Calculations on a Se_Cd center in Cd3SeS2 (Fdd2) (16b (0.01, 0.08, 0.5)) with r²SCAN+rVV10 with HSE06 band edges yield an emission width at 300 K (electron capture at charge +1) of 0.41 eV.
With r²SCAN+rVV10 with HSE06 band edges, we obtain for palladium-site erbium in palladium selenite (#11) (remark: further charges may be stable) an emission width at 300 K (hole capture at charge 0) of 0.51 eV.
With r²SCAN+rVV10 with HSE06 band edges, we obtain for a Se_i center in Ra2SrSe3 (P-3m1) (remark: further charges may be stable) an emission width at 300 K (electron capture at charge +2) of 0.60 eV.
With r²SCAN with HSE06 band edges, we obtain for a Eu_Tl center in TlAlSiO4 (Pnma) (remark: further charges may be stable) an emission width at 300 K (electron capture at charge +2) of 0.56 eV.